DFT results

- ZrTiSe4 (space group P-4m2): LDA unit cell volume 129.1 Å³, number of atoms in the cell 6
- Ga3 S4 Te4 Tl1 (space group P1): HSE06 unit cell volume (12 atoms) 342.9 Å³
- Y2MoO6 (space group C2/c): r²SCAN+U+rVV10 cell volume 906.5 Å³, number of atoms in the cell 72
- KNb3O8 (space group Cmcm): GGA-PBE cell volume V 750.7 Å³, number of atoms in the cell 48
- B2 C1 Gd1 Ni2 (space group I4/mmm): GGA-PBEsol unit cell volume (Z = 2) 128.1 Å³
- Au1 Cs1 Se3 Sn1 (space group C2/m): r²SCAN+rVV10 volume of the conventional unit cell (Z = 4) 799.2 Å³
- Br6 Li2 Te1 (space group R-3): rVV10 volume of the unit cell (hexagonal axes, Z = 3) 743.9 Å³
- N2 Sr3 (space group C2/m): optPBE-vdW cell volume (Z = 6) 653.9 Å³
- TiGe (space group Cmcm): GGA-PBEsol unit cell volume 138.9 Å³, number of formula units Z 4
- MnFe6Ge6 (space group Immm): MACE-MPA-0 (machine-learned potential) cell volume (26 atoms) 352.5 Å³
- Br5 Ir1 S1 (space group P-1): r²SCAN+rVV10 cell volume V 405.0 Å³, number of atoms in the cell 14
- Nb1 O8 V1 Y2 (space group I-4): PET-OMat-S (machine-learned potential) conventional cell volume 300.6 Å³, number of atoms in the cell 24
- B1 Na1 S2 (space group R-3c): r²SCAN conventional cell volume (hexagonal axes, 72 atoms) 1467 Å³
- ZrAg6Al (space group P4/mmm): MACE-MPA-0 (machine-learned potential) unit cell volume (Z = 1) 146.1 Å³
- Sc8Ge4TeSe3 (space group R-3m): r²SCAN unit cell volume (hexagonal axes) 1035 Å³, number of formula units Z 3
- Ag3 As1 Se3 (space group R3c): r²SCAN unit cell volume (hexagonal axes, 42 atoms) 1004 Å³